Calculated properties

According to r²SCAN+rVV10, Ca$_{2}$Ga$_{2}$O$_{5}$(010) [Ima2] with a W$_{2}$C(010) [Pbcn] overlayer (remark: this method failed a lab check: work of separation) has a work of separation of 2.42 J m⁻². According to r²SCAN+rVV10, Nd$_{2}$O$_{3}$(0001) [P$\bar{3}$m1] with a LiF(100) [Fm$\bar{3}$m] overlayer has a work of separation of 0.486 J m⁻², a shortest film–substrate distance of 2.05 angstrom and a dipole-induced potential shift at the interface of -0.516 eV. At the r²SCAN+rVV10 level, Gd$_{2}$Ti$_{2}$O$_{7}$(110) [Fd$\bar{3}$m] with a Bi$_{2}$Sn$_{2}$O$_{7}$(110) [Fd$\bar{3}$m] overlayer shows a work of separation of 2.45 J m⁻² and a shortest film–substrate distance of 1.96 angstrom. At the r²SCAN+rVV10 level, Sb$_{2}$Se$_{3}$(100) [Pnma] with a Li$_{2}$CeP$_{2}$(10$\bar{1}$1) [P$\bar{3}$m1] overlayer shows a work of separation of 0.45 J m⁻², a shortest film–substrate distance of 2.26 angstrom and a dipole-induced potential shift at the interface of -0.98 eV. According to r²SCAN+rVV10, P6/mmm LaGa2(0001) on R-3c Ga2O3(0001) (remark: this method failed a lab check: work of separation) has a work of separation of 2.39 J m⁻². According to r²SCAN+rVV10, Pnma MoO3(100) on R-3m KDyS2(10-14) has a work of separation of 0.464 J m⁻², a shortest film–substrate distance of 2.45 angstrom and a dipole-induced potential shift at the interface of 1.75 eV. According to r²SCAN+rVV10, Zn$_{2}$SnO$_{4}$(010) [Imma] [spinel (110)] with an Au(100) [Fm$\bar{3}$m] overlayer (remark: this method failed a lab check: work of separation) has a work of separation of 1.45 J m⁻². According to r²SCAN+rVV10, R-3m La2GeI2(0001) on Fddd Sc2S3(001) has a work of separation of 0.263 J m⁻², a shortest film–substrate distance of 3.46 angstrom and a dipole-induced potential shift at the interface of -0.382 eV. According to r²SCAN+rVV10, Im-3m W(110) on I4/mmm OsAl2(001), fit 2 (remark: this method failed a lab check: work of separation) has a work of separation of 4.02 J m⁻². At the r²SCAN+rVV10 level, Gd$_{2}$O$_{3}$(110) [Ia$\bar{3}$] with a Cr(100) [Im$\bar{3}$m] overlayer (remark: this method failed a lab check: work of separation) shows a work of separation of 1.49 J m⁻². At the r²SCAN+rVV10 level, TiNiSn(100) [F$\bar{4}$3m] with a ZrO$_{2}$(001) [P4$_{2}$/nmc] overlayer shows a work of separation of 1.68 J m⁻², a shortest film–substrate distance of 1.88 angstrom and a dipole-induced potential shift at the interface of -0.21 eV. According to r²SCAN+rVV10, TbPO$_{4}$(110) [I4$_{1}$/amd] with a Mg$_{2}$SiO$_{4}$(100) [Pnma] overlayer has a work of separation of 0.822 J m⁻², a shortest film–substrate distance of 1.92 angstrom and a dipole-induced potential shift at the interface of -1.61 eV. At the r²SCAN+rVV10 level, Ca$_{3}$SnO(110) [Pm$\bar{3}$m] with a CdSe(11$\bar{2}$0) [P6$_{3}$mc] overlayer shows a work of separation of 1.17 J m⁻², a shortest film–substrate distance of 2.71 angstrom and a dipole-induced potential shift at the interface of 2.23 eV. At the r²SCAN+rVV10 level, Pm-3m CuAu3(111) on P-3m1 SrMg2Sb2(0001) (remark: this method failed a lab check: work of separation) shows a work of separation of 1.34 J m⁻². At the r²SCAN+rVV10 level, Sr$_{3}$SiO$_{5}$(101) [P4/ncc] with a V$_{2}$B$_{3}$(010) [Cmcm] overlayer (remark: this method failed a lab check: work of separation) shows a work of separation of 1.86 J m⁻². According to r²SCAN+rVV10, YScO$_{3}$(001) [Pnma] with a LaTaO$_{4}$(001) [P2$_{1}$/c] overlayer, lattice match 4 has a work of separation of 1.97 J m⁻², a shortest film–substrate distance of 1.97 angstrom and a dipole-induced potential shift at the interface of -0.0600 eV. According to r²SCAN+rVV10, PbSe(110) [Fm$\bar{3}$m] with a CdCN$_{2}$(01$\bar{1}$2) [R$\bar{3}$m] overlayer has a work of separation of 0.49 J m⁻², a shortest film–substrate distance of 2.75 angstrom and a dipole-induced potential shift at the interface of 0.07 eV. According to r²SCAN+rVV10, Ba$_{2}$PdF$_{6}$(100) [Cmce] with a Ba$_{3}$TiS$_{5}$(001) [I4/mcm] overlayer has a work of separation of 1.03 J m⁻², a shortest film–substrate distance of 2.56 angstrom and a dipole-induced potential shift at the interface of -1.30 eV. According to r²SCAN+rVV10, NdPdBi(110) [F$\bar{4}$3m] with a Sc$_{2}$Te$_{3}$(001) [Fddd] overlayer has a work of separation of 0.997 J m⁻², a shortest film–substrate distance of 2.73 angstrom and a dipole-induced potential shift at the interface of 0.883 eV. According to r²SCAN+rVV10, PbSe(110) [Fm$\bar{3}$m] with a FeRh(110) [Pm$\bar{3}$m] overlayer (remark: this method failed a lab check: work of separation) has a work of separation of 1.65 J m⁻². At the r²SCAN+rVV10 level, R-3m Al4C3(0001) on P63mc ZnO(0001)A shows a work of separation of 2.28 J m⁻², a shortest film–substrate distance of 1.96 angstrom and a dipole-induced potential shift at the interface of -0.05 eV. According to r²SCAN+rVV10, TiAl-ended Ti$_{3}$AlN(111) with a Ta(110) overlayer has a work of separation of 4.86 J m⁻², a work of adhesion (lesser of the work of separation and twice the metal surface energy) of 4.86 J m⁻², a θ$_{c}$ of 45.6 ° and a film–substrate separation of 2.29 angstrom. According to r²SCAN+rVV10, P-3c1 Mg4Nb2O9(0001) on Pnma SnS(100) has a work of separation of 0.574 J m⁻², a shortest film–substrate distance of 2.58 angstrom and a dipole-induced potential shift at the interface of -0.0866 eV. According to r²SCAN+rVV10, GdAlO$_{3}$(001) [Pnma] with a CaTiO$_{3}$(100) [Pnma] overlayer has a work of separation of 3.22 J m⁻², a shortest film–substrate distance of 1.89 angstrom and a dipole-induced potential shift at the interface of -0.299 eV. At the r²SCAN+rVV10 level, R-3m CdCl2(0001) on Fm-3m Na2Te(111) shows a work of separation of 0.174 J m⁻², a shortest film–substrate distance of 3.00 angstrom and a dipole-induced potential shift at the interface of -0.00435 eV. At the r²SCAN+rVV10 level, InSe(0001) [P$\bar{6}$m2] with a Ba$_{2}$PbO$_{4}$(112) [I4/mmm] overlayer shows a work of separation of 0.28 J m⁻², a shortest film–substrate distance of 2.94 angstrom and a dipole-induced potential shift at the interface of -0.20 eV. At the r²SCAN+rVV10 level, MgAl$_{2}$O$_{4}$(001) with a V(110) overlayer (remark: this method failed a lab check: a work of adhesion's change between two substrates) shows a work of separation of 1.23 J m⁻², a work of adhesion (lesser of the work of separation and twice the metal surface energy) of 1.23 J m⁻² and a θ$_{c}$ of 125 °. According to r²SCAN+rVV10, CdAs$_{2}$(100) [I4$_{1}$22] with a Pd(111) [Fm$\bar{3}$m] overlayer, lattice match 2 (remark: this method failed a lab check: work of separation) has a work of separation of 2.04 J m⁻². According to r²SCAN+rVV10, Pm-3m NiAl(110) on C2/m Ga2O3(100) (remark: this method failed a lab check: work of separation) has a work of separation of 1.00 J m⁻². At the r²SCAN+rVV10 level, GeTe(100) [Fm$\bar{3}$m] with a TiAlN$_{2}$(001) [P4/mmm] [rock salt (100)] overlayer (remark: this method failed a lab check: work of separation) shows a work of separation of 1.35 J m⁻². At the r²SCAN+rVV10 level, P63mc CdSe(11-20) on F-43m BN(110) shows a work of separation of 0.370 J m⁻², a shortest film–substrate distance of 2.33 angstrom and a dipole-induced potential shift at the interface of -0.652 eV. According to r²SCAN+rVV10, GaAs(100) [F$\bar{4}$3m] with a CaZrO$_{3}$(010) [Pnma] overlayer, lattice match 2 has a work of separation of 1.32 J m⁻², a shortest film–substrate distance of 1.88 angstrom and a dipole-induced potential shift at the interface of -1.04 eV.